{"formula": "Al3BN2P2", "sg": "P-4m2", "xc": "MACE-MPA-0 (machine-learned potential)", "minimum optical phonon frequency ω_min at the Γ point (imaginary modes negative) [1/cm]": 156.6}
{"formula": "In4Al2AsPSb4", "sg": "#5", "case": "at 1 GPa", "xc": "GGA-PBEsol", "minimum optical phonon frequency ω_min at the Γ point (imaginary modes negative) [1/cm]": 34.32}
{"formula": "YMgRh4In2", "sg": "#123", "xc": "r²SCAN", "main component Vzz of the EFG tensor at Y [×10²¹ V/m²]": 0.52, "asymmetry parameter of the electric field gradient at Y": 0.00, "main component Vzz of the EFG tensor at Mg [×10²¹ V/m²]": 0.09, "asymmetry parameter of the electric field gradient at Mg": 0.00, "Mg NQCC (absolute value) [MHz]": 0.441, "highest-frequency Mg NQR line [MHz]": 0.132}
{"formula": "CoSeS", "sg": "#198", "xc": "r²SCAN", "Co 3d projected DOS at the Fermi level (states/eV per Co atom)": 0.40, "Se 4p projected DOS at the Fermi level (states/eV per Se atom)": 0.28, "S 3p projected DOS at the Fermi level (states/eV per S atom)": 0.15}
{"formula": "RaCeAs2", "sg": "#166", "xc": "r2SCAN+rVV10", "E_hull [meV per atom]": 49, "energy of cohesion [eV atom⁻¹]": 4.42, "density [g/cm3]": 6.69, "formation energy with SOC [eV atom⁻¹]": -1.395}
{"formula": "C15H13CdN3O5S", "sg": "#2", "xc": "r2SCAN+rVV10", "E_hull [meV per atom]": 212, "energy of cohesion [eV atom⁻¹]": 5.03, "density [g/cm3]": 2.06}
{"formula": "FrTiPo2", "sg": "C2/c", "xc": "r2SCAN+rVV10", "valence-band separation Ev1 − Ev2 within the VBM spin channel [eV]": 0.01}
{"formula": "Ir4Ge3Si", "sg": "Pm", "xc": "r²SCAN", "electronic density of states N(EF) with SO coupling [per eV per atom]": 0.55}